r2SCAN+rVV10 run on BaSrAuAs (space group F-43m, no. 216), (111)-oriented surface, half a layer of Au termination above Ba, from the bulk band edges finished: surface ionization energy = 3.03 eV
HSE06 run on TlSmSe2 (space group R-3m), (10-110) surface, ending in Se over TlSm, from the bulk band edges (remark: 4f levels left out) finished: surface ionization energy = 4.61 eV
LDA run on SnGeSe4 (space group P21/m), sheet, 1 layer finished: surface ionization energy = 5.80 eV
r2SCAN run on yttrium thiophosphate (space group I41/acd, no. 142), (101)-oriented surface, 3 S termination above Y2S2 and 2 S, from the bulk band edges finished: surface ionization energy = 6.26 eV